Calculated properties

orthorhombic GaWHf in Pmmn by r²SCAN => average imaginary part of the interband relative permittivity (800–2500 nm) 34
monoclinic Mo2TbNa3O6 in C2/m by r²SCAN+U shifted to the HSE06 gap => refractive index along c* at a wavelength of 589 nm 1.97, a-axis refractive index at 589 nm 2.15, index of refraction for b-polarized light (589 nm) 2.15